First-principles data

At the v2-sregTM level, the (001) face of orthorhombic MgInBi (space group Pnma, no. 62) (12.8 Å film) shows a WF of 3.91 eV. According to DFT (r2SCAN), the (100) face of orthorhombic CoNi3 (space group Pmma, no. 51) has a WF of 5.02 eV. At the hybrid DFT (HSE06) level, the (100) face of tetragonal iridium monoboride (IrB) (space group P4/nmm, no. 129) (4.3 Å film) shows a WF of 5.17 eV. According to DFT (r2SCAN), the (10-10) surface of CaAl2Ge2 (space group P-3m1) (ending in half a plane of Ca over AlGe) has a WF of 2.77 eV. At the DFT (r2SCAN) level, the (100) face of tetragonal Sc2ZrIn (space group I-4m2, no. 119) (4.3 Å film) shows a WF of 3.08 eV. According to DFT (r2SCAN), the (101) face of tetragonal HfTiCu2Sn4 (space group P4mm, no. 99) (outermost layer Sn, subsurface CuSn) has a WF of 4.70 eV. At the DFT (r2SCAN) level, the (110) surface of Ca2LaRh (space group Cmcm) (11.2 Å film) shows a WF of 2.81 eV. At the DFT (r2SCAN) level, the (0001) face of trigonal Hf3Pb2C2 (space group P-3m1, no. 164) shows a WF of 4.82 eV. At the DFT (r2SCAN) level, the (10-11) face of hexagonal CaAu2Zn3 (space group P6/mmm, no. 191) shows a WF of 4.19 eV. According to DFT (r2SCAN), the (110) face of monoclinic BiMn7O12 (space group Cm, no. 8) (outermost layer 2 O, subsurface O) has a WF of 5.36 eV. According to DFT (r2SCAN), the (10-1) face of monoclinic Y2Ga7 (space group C2/m, no. 12) has a WF of 4.44 eV. According to DFT (r2SCAN), the (001) face of tetragonal Zr2Ga (space group I4/mcm, no. 140) has a WF of 4.46 eV. According to DFT (r2SCAN), the (10-11) surface of HfZrSbP (space group P63mc) (ending in Zr over P) has a WF of 3.14 eV. According to DFT-PBEsol, the (100) face of tetragonal TmZnSn2 (space group P4/nmm, no. 129) (4.4 Å film) has a WF of 3.61 eV. According to PBEsol+SOC, a slab model of the (110) surface of OsAl (about 11 Å thick, with Ru for the outermost Os) has a WF of 4.81 eV. According to DFT (r2SCAN), the (101) face of orthorhombic CaPtSi (space group Pnma, no. 62) (outermost layer 2 Ca, subsurface Pt) has a WF of 2.59 eV. At the DFT-PBEsol level, the (001) face of orthorhombic LaIrAl2 (space group Cmcm, no. 63) (7.3 Å film) shows a WF of 3.79 eV. According to DFT-PBEsol, the (131) surface of ScCuBe4 (space group Cmmm) has a WF of 4.30 eV. At the r²SCAN+rVV10 level, the (001) face of tetragonal LiBa2N (space group P4_2/nmc, no. 137) (outermost layer Li, subsurface Ba) shows a WF of 3.29 eV. At the DFT (r2SCAN) level, Br substituting for Te (site 2 of 3) in a sheet of Bi2Te3 (1 in 18) (remark: doubtful) shows a WF of 4.10 eV. At the DFT (r2SCAN) level, the (011) face of orthorhombic Y3MgAgAu2Ga2 (space group Amm2, no. 38) (outermost layer Ga, subsurface YAg) shows a WF of 3.83 eV. At the BEEF-vdW level, the (110) face of monoclinic Sc4ZrRh (space group C2/m, no. 12) (12.6 Å film) shows a WF of 3.18 eV. According to r²SCAN+SOC, the (110) surface of V8Ru (space group I4/mmm) (6.3 Å film) has a WF of 4.89 eV. At the DFT (r2SCAN) level, the (101) face of tetragonal PrRh2Ge2 (space group I4/mmm, no. 139) (outermost layer Rh, subsurface Ge) shows a WF of 4.81 eV. According to DFT (r2SCAN), the (0001) surface of SrAl2H2 (space group P-3m1) (ending in half a plane of Sr over H) has a WF of 1.34 eV. At the rev-vdW-DF2 level, the (010) surface of YPtAg (space group Cmcm) (9.5 Å film) shows a WF of 2.91 eV. At the DFT (r2SCAN) level, the (210) face of inverse perovskite Ba3PbO (space group Pm-3m, no. 221) shows a WF of 2.33 eV. According to r²SCAN+rVV10, the (0001) face of trigonal ordered HgSe0.5S0.5 (space group P3m1, no. 156) (outermost layer Se, subsurface Hg) has a WF of 6.40 eV. According to DFT (r2SCAN), the (01-11) face of trigonal Mg3Nb6O11 (space group P-3m1, no. 164) (outermost layer a half-occupied layer of Mg, subsurface Nb4O5) has a WF of 3.18 eV. At the vdW-DF3-opt1 level, the (010) face of orthorhombic LaScC (space group Pmmn, no. 59) (9.2 Å film) shows a WF of 2.93 eV. According to DFT (r2SCAN), the (0001) face of trigonal Sc3N2 (space group P-3m1, no. 164) (outermost layer Sc, subsurface N) has a WF of 4.54 eV. At the hybrid DFT (HSE06) level, a (001) film of Y5GeTe4 (about 9 Å thick, with La for the outermost Y) shows a WF of 2.64 eV.